First-principles data

TlSbTe2 in R-3m
functional: DFT-PBEsol
lowest optical phonon at the zone centre (negative if imaginary): 51.62 cm⁻¹
mean linear thermal expansion coefficient at 300 K: 19.87 10⁻⁶/K
mean Grüneisen parameter at 300 K: 1.717
heat capacity at constant pressure at 300 K: 101.52 J/(mol K)
entropy at 298.15 K: 210.76 J/(mol K)

FeLiNi$_2$O$_4$ in I4/mmm, No. 139
functional: harmonic phonons (r²SCAN+U, with PBE+U's Born charges)
ratio of the lowest phonon gap's upper edge to its lower (1 if there is no gap) by r2SCAN+U: 1
zero-point energy by r2SCAN+U: 63.9 meV per atom
vibrational entropy at 298 K by r2SCAN+U: 139.2 J/(mol K)
harmonic heat capacity at 298 K by r2SCAN+U: 156.8 J/(mol K)